1. zirconium diselenide in P-3m1, temperature: 300, bands: hse06, carriers: electrons, doping: 19: strained cells' levels (r2SCAN, without spin-orbit coupling) electrons' deformation potential 3.2 eV
2. SmK3Sb2O6 in P-3m1: r2SCANh density 4.39 g/cm³, energy above competing phases -47 meV/atom
3. cubic SrTiO3(110) deposited on orthorhombic GdScO3(100): r2SCAN+rVV10 work of separation 2.94 J/m², shortest distance across 1.97 Å, interface dipole 0.288 eV
4. Zn2Au2AgCa in P-3m1: r2SCAN permittivity at 633 nm (ε1) -8.1, permittivity at 633 nm (ε2) 11
5. CeTl2P2S7 in P21/c: revPBE+D3 (remark: D3 may have made this false; it relaxed far from the starting structure) lattice constant a 9.819 Å, lattice constant b 6.717 Å, lattice constant c 19.860 Å, cell angle β 110.02 degrees
6. PdMoNb6 in Cmmm, at a pressure of 12 GPa: PBEsol volume 16 Å³/atom
7. CoCe2BaS5 in I4/mcm: r2SCAN largest spin moment within a sphere 2.23 μB, best other order less best altermagnet -3.8 meV per magnetic atom
8. cubic MgAl2O4(100) deposited on hexagonal WC(10-10): r2SCAN+rVV10 (remark: an idealized interface; this method failed its lab check) inverse interface capacitance with relaxed ions 0.7 m²/F, added equivalent oxide thickness with relaxed ions 0.2 Å
9. AgCd2AlSe4 in I-42m: r2SCAN + spin-orbit coupling undoped Seebeck coefficient (900 K) -592 μV/K
10. MgSbF6 in R-3: HSE06 electronic permittivity 2.46, refractive index 1.57, birefringence 0.025, reflectance below the gap 0.049, electronic polarisability 8.68 Å³ per formula unit
11. zinc-blende ZnSe in F-43m: an optimally tuned hybrid (PBE-based, with a spin-orbit correction) calculated excess of the least direct gap over the band gap, by the optimally tuned hybrid 0.00 eV
12. monoclinic hafnium dioxide, nearest-neighbor Lu_{Hf}–Sc_{Hf} pair: HSE06 (remark: the host may rearrange around Lu_Hf–Sc_Hf(+1); the host may rearrange around Sc_Hf(+1)) binding energy (positive if they attract) (Lu_Hf(0) + Sc_Hf(+1) → Lu_Hf–Sc_Hf(+1)) 0.91 eV